Computed values

IrNaS2 in P-3m1 was studied in r2SCAN, where its unit cell volume (4 atoms) equals 71.80 Å³.
Within GFN1-xTB (tight binding), SnSi5C4Ge2 in P3m1 is found to have a unit cell volume of 180.6 Å³ and a number of atoms in the cell of 12.
VNiRb2S4 in Fddd was studied in r2SCAN+rVV10, where its unit cell volume equals 1635 Å³ and its number of formula units Z equals 8.
ScZrTaO6 in P42nm was studied in HSE06, where its unit cell volume equals 218.1 Å³ and its number of atoms in the cell equals 18.
lanthanum arsenate (LaAsO4) in I4_1/amd was studied in r2SCAN, where its unit cell volume (Z = 4) equals 359.8 Å³.
Within PBEsol, Mg2SrBaGe2 in P4mm is found to have a unit cell volume of 160.7 Å³ and a number of atoms in the cell of 6.
Within MACE-MPA-0 (machine-learned potential), Al2Ga2P3As in Cm is found to have a unit cell volume (16 atoms) of 344.2 Å³.
Within BLYP, potassium niobate (KNbO3) in Pm-3m is found to have a unit cell volume of 66.95 Å³ and a number of atoms in the cell of 5.
Within r2SCAN, Sn4Pd2Ni in C2/m is found to have a unit cell volume of 276.1 Å³, a number of atoms in the cell of 14 and a volume per atom of 19.72 Å³.
Within r2SCAN, SnOsBe in I4mm is found to have a unit cell volume of 86.61 Å³ and a number of atoms in the cell of 6.
Zn3AsCl2Br in Pm was studied in MACE-MPA-0 (machine-learned potential), where its unit cell volume equals 197.2 Å³ and its number of formula units Z equals 1.
Pd8SiGe3 in I4mm was studied in r2SCAN+SOC, where its unit cell volume (24 atoms) equals 366.2 Å³.
SnCu8Ge in P422 was studied in PET-OMAD-S (machine-learned potential), where its unit cell volume equals 138.7 Å³, its number of formula units Z equals 1 and its volume per atom equals 13.87 Å³.
PtNa2H4 in I4/mmm was studied in r2SCAN, where its unit cell volume (14 atoms) equals 179.0 Å³.
Within PBEsol+D3, Mg2STe in I-42d is found to have a unit cell volume of 436.0 Å³ and a number of formula units Z of 4.
Pb2Cs2O3 in I2_13 was studied in r2SCAN, where its unit cell volume (28 atoms) equals 760.2 Å³ and its volume per atom equals 27.15 Å³.
GaB5As6 in Cm was studied in PBE, where its unit cell volume equals 367.8 Å³ and its number of atoms in the cell equals 24.
NiCo2Nb in R-3m was studied in r2SCAN (remark: doubtful), where its unit cell volume (hexagonal axes, Z = 9) equals 427.8 Å³ and its volume per atom equals 11.88 Å³.
Within rVV10, NiPdTaTe3 in P2_1/m is found to have a unit cell volume of 295.0 Å³, a number of atoms in the cell of 12 and a volume per atom of 24.58 Å³.
VTlK2Se4 in I-42m was studied in HSE06, where its unit cell volume (Z = 2) equals 501.0 Å³.
Within HSE06, Pt4AlGa3Ge4 in P-43m is found to have a unit cell volume of 211.2 Å³ and a number of formula units Z of 1.
Within BEEF-vdW, RhTiSc in P4/nmm is found to have a unit cell volume of 107.6 Å³ and a number of atoms in the cell of 6.
Al3Ga2In2As7 in R3m was studied in PET-MAD-S 1.6 (machine-learned potential), where its unit cell volume (hexagonal axes) equals 1026 Å³, its number of formula units Z equals 3 and its volume per atom equals 24.42 Å³.
AlNa2BO4 in P2_1/c was studied in r2SCAN, where its unit cell volume equals 673.9 Å³ and its number of formula units Z equals 8.
Within r2SCAN, LiPd2Sn6 in P4/mbm is found to have a unit cell volume (Z = 2) of 388.6 Å³.
tetragonal perovskite lead titanate was studied in PBEsol, where its unit cell volume (Z = 1) equals 62.94 Å³.
Within r2SCAN+rVV10, RhNiEr3Si4 in P-6 is found to have a unit cell volume of 163.0 Å³, a number of formula units Z of 1 and a volume per atom of 18.11 Å³.
silicon (Si) was studied in GFN1-xTB (tight binding), where its unit cell volume (8 atoms) equals 175.8 Å³.
Within PBE, CrPd3Zn2 in P4/mmm is found to have a unit cell volume of 87.06 Å³, a number of atoms in the cell of 6 and a volume per atom of 14.51 Å³.
TiFeLa2S6 in Fm-3m was studied in PET-OMAD-S (machine-learned potential), where its unit cell volume equals 757.8 Å³ and its number of atoms in the cell equals 40.
Within r2SCAN, Li6O4 in P3m1 is found to have a unit cell volume of 167.0 Å³ and a number of formula units Z of 2.
In2AgAsS2 in I-4m2 was studied in HSE06, where its unit cell volume (12 atoms) equals 312.6 Å³.